Compound & Symmetry & System & expt. & Method & Remark & Result \\
\hline
CaAlSiN3 & P21 & - & CaAlSiN3 (Cmc21): density 3.26 g/cm³ (Eu2+-activated phosphor) & r2SCAN meta-GGA & - & elastic shear modulus 101 GPa; Young's modulus 256 GPa; lateral contraction ratio ν 0.27; density ρ 3.25 g/cm³; inverse volume compressibility 182 GPa; universal elastic anisotropy index 0.29 \\
MgZn₂N₂ & P3̄m1 & N vacancy, assuming phase equilibrium with the bulk decomposition products & - & r2SCAN with HSE06 band edges & further charges may be stable & defect formation energy at the valence band maximum (q = +1) -0.21 eV; defect formation energy at the valence band maximum (q = 0) 1.24 eV \\
SrCo₂Ga & R3̄m & - & - & r2SCAN meta-GGA & - & resistivity–mean free path product along the worst axis 425 ×10⁻¹⁶ Ω m² \\
MgSc₂S₄ (magnesium scandium sulfide) & Fd3̄m & - & - & r2SCAN shifted to the HSE06 gap & - & absorption coefficient at 589 nm from direct transitions 0.00 per μm; limiting efficiency of a 0.5-micrometre-thick solar cell based on the direct absorption spectrum 5.3 % \\
Sr₁₀Fe₅WMo₄O₃₀ & P1̄ & - & - & r2SCAN+U & - & total magnetic moment per atom 0.00 μB per atom \\
La3BiFe4O12 & R3 & - & - & r2SCAN+U & - & maximum magnetic moment on an individual atom 3.93 μB; magnetisation μ_0M 0.00 T; energetic preference for ferromagnetism over the lowest-lying alternative ordering -241.4 meV per magnetic atom \\
CaZr₂TeO₈ & Cmmm & Al-on-Zr substitution, in the growth limit that most favours this defect & - & r2SCAN with HSE06 band edges & - & defect formation enthalpy with the Fermi energy at midgap 1.92 eV \\
Ca₃SbAs & Pmmn & - & - & r2SCAN+rVV10 and r2SCAN & - & position of the strongest infrared absorption band 182 cm-1; highest infrared intensity among the vibrational modes 423 km/mol; total infrared intensity 1662 km/mol; highest longitudinal-optic (LO) polar mode frequency 262 cm-1 \\
BiI3 & P-31m & Mg on Bi's site, in equilibrium with the phases into which the crystal would decompose & - & r2SCAN+rVV10 with HSE06 band edges & further charges may be stable & defect formation energy at the valence band maximum (q = +1) 1.45 eV; defect formation energy at the valence band maximum (q = 0) 1.19 eV; defect formation energy at the valence band maximum (q = -1) 2.01 eV \\
Ag₂FeGaO₄ & P3̄m1 & - & - & r2SCAN+U & - & conduction-band effective mass 0.46 m₀ \\
Fe₆BeSi & P6̄m2 & - & - & r2SCAN meta-GGA & - & calculated energy band gap 0.00 eV \\
W₆PtRh & P4/mmm & under 4.5 GPa & - & r2SCAN meta-GGA & - & relative volume change -1.387 % \\
Cu5Sb & Cmmm & - & - & r2SCAN meta-GGA & - & resistivity–mean free path product along the worst axis 10.1 ×10⁻¹⁶ Ω m² \\
amorphous As41Se59 & - & - & - & r2SCAN+rVV10 & a learned potential made the glass & density ρ 4.46 g/cm³ \\
α-FeSi₂/GaP(100) & - & - & - & r2SCAN with HSE06 band edges & this method failed a lab check: a barrier's change between two contacts on one III–V crystal; this method failed a lab check: a barrier's change between two nitrides or other such compounds on Si or Ge & n-type SBH 1.01 eV; p-type SBH 1.23 eV \\
Zn₂CdHgS₃Se & Amm2 & +2.25% biaxial strain parallel to (100) & - & HSE06 hybrid DFT & without LO-TO splitting & maximum zone-center phonon frequency (no LO-TO splitting) 289 cm-1 \\